First-principles data

ZnCo2F6 (space group P-31m) / r2SCAN+U / maximum sphere-projected spin moment: 2.65 μ_B
magnesium tin sulfide (Mg2SnS4) (space group No. 65), temperature: 300 / r2SCAN+rVV10 / κL along c at 300 K (r2SCAN-BTE): 7.93 W/(m K)
lanthanum platinum telluride (La2PtTe) (space group No. 166) / r2SCAN+rVV10 / reflectivity at 450 nm: 34 % / reflectivity at 550 nm: 24 % / reflectivity at 633 nm: 20 % / reflectivity at 650 nm: 21 %
lanthanum platinum arsenide (La3Pt4As2) (space group No. 12) / DFT-r2SCAN / Fermi-level density of states: 0.34 per eV per atom